{"formula": "MgPd3H", "sg": "Pm-3m", "case": "element: H", "xc": "DFT-r2SCAN", "computed band gap after complete H removal [eV]": 0.00}